Calculated properties

With GGA-PBEsol, we obtain for Cu5Cd2Al in I4/mmm, no. 139 a unit-cell volume (Z = 2) of 218.7 Å³.
Calculations on Sr2HfSnO6 in I4/m, no. 87 with GGA-PBEsol yield a unit-cell volume of 267.7 Å³, a number of formula units Z of 2 and a volume per atom of 13.39 Å³.
Calculations on Pd3Ag3Sn2 in Pmm2, no. 25 with r2SCAN meta-GGA yield a unit-cell volume of 138.1 Å³ and a number of formula units Z of 1.
With r2SCAN meta-GGA, we obtain for CaAgZnF6 in P4_2nm, no. 102 a unit-cell volume of 249.8 Å³ and a number of atoms in the cell of 18.
With r2SCAN+SOC, we obtain for ZrTa2C2 in Immm a unit-cell volume of 139.3 Å³ and a number of formula units Z of 2.
Calculations on ordered Mg0.5Cd0.5S in Cm, no. 8 with r2SCAN meta-GGA yield a unit-cell volume of 767.6 Å³, a number of atoms in the cell of 32 and a volume per atom of 23.99 Å³.
Calculations on In3Ga3As5Sb in Pm, no. 6 with SevenNet-0 (machine-learned potential) yield a unit-cell volume (12 atoms) of 332.3 Å³ and a volume per atom of 27.69 Å³.
With r2SCAN meta-GGA, we obtain for MgCdGa7 in Imm2 a unit-cell volume (18 atoms) of 331.9 Å³.
Calculations on Mg3Hf5O13 in P-1 with r2SCAN meta-GGA yield a unit-cell volume (Z = 2) of 491.8 Å³ and a volume per atom of 11.71 Å³.
With r2SCAN meta-GGA, we obtain for Si2(CN2)N2 in Aea2 a unit-cell volume of 369.3 Å³ and a number of atoms in the cell of 28.
With r2SCAN meta-GGA, we obtain for Zr3Au in P4/mmm, no. 123 a unit-cell volume (Z = 1) of 86.26 Å³.
Calculations on NdTe2 in P4/nmm with r2SCAN+D3 yield a unit-cell volume of 183.3 Å³ and a number of formula units Z of 2.